1. Sc2Te3 in Fddd, interstitial Li, in the growth that favours it most: r2SCAN+rVV10 with HSE06 band edges energy of formation for net charge +1 with the electron chemical potential at the VBM -0.45 eV, energy of formation for net charge 0 with the electron chemical potential at the VBM 0.14 eV
2. CaGeMg in Pnma, no. 62, Ge self-interstitial, in the growth limit that most favours this defect: r2SCAN with HSE06 band edges (remark: further charges may be stable) energy of formation for net charge +2 with the electron chemical potential at the VBM 3.03 eV, energy of formation for net charge +1 with the electron chemical potential at the VBM 2.65 eV, energy of formation for net charge 0 with the electron chemical potential at the VBM 2.54 eV